Computed values

When triclinic CuCo2As2O8 (space group No. 2) is calculated with r2SCAN+U, the n(As 4p) per atom summed over filled states is 1.2, the DOS-weighted average of E − E_VBM over occupied As 4p states is -5.56 eV, the n(O 2p) per atom summed over filled states is 5.1 and the DOS-weighted average of E − E_VBM over occupied O 2p states is -3.38 eV. When holes in SrGa4O7 (space group Pmn21) is calculated with HSE06+SOC, the peak relaxation-time-normalized power factor at 300 K is 12 ×10¹⁰ W/(m K² s), the peak relaxation-time-normalized power factor at 600 K is 14 ×10¹⁰ W/(m K² s) and the peak relaxation-time-normalized power factor at 900 K is 15 ×10¹⁰ W/(m K² s). When tetragonal ZnAg2GeSe4 (space group No. 82) is calculated with HSE06+SOC, the intrinsic carrier conc. (T = 900 K) is 1.2e+16 per cm³. We ran r2SCAN on trigonal ordered K0.5Na0.5ZnP (space group No. 164) and found that its hull distance is 0.0 meV per atom, its cohesive energy E_c is 2.51 eV per atom and its mass density is 3.21 g/cm³. We ran r2SCAN on orthorhombic Pd2CaSr4 (space group No. 46) and found that its n(Pd 4d) per atom summed over filled states is 9.7 and its occupied Pd 4d band center relative to the Fermi level is -2.83 eV. We ran r2SCAN on monoclinic NbScCa2O6 (space group No. 12) and found that its stiffness coefficient c46 is -0.8 GPa. We ran HSE06 on trigonal Mn2LiK3Cl9 (space group No. 164) and found that its largest sphere-integrated Mn moment magnitude is 4.19 μ_B. When the (100) surface of Li2W4O8I3Br7 (space group P-1) is calculated with r2SCAN+rVV10, the E_surf is 0.10 J/m².